First-principles data

According to GGA-PBE, Co7Ce3P5 in I-4m2 has a conventional cell volume (30 atoms) of 432.6 Å³.

According to GGA-PBEsol, LiF in Fm-3m has a conventional cell volume of 63.92 Å³ and a number of formula units Z of 4.

According to r2SCAN+rVV10, PtCuKSe5 in P21/m has a conventional cell volume (16 atoms) of 385.6 Å³.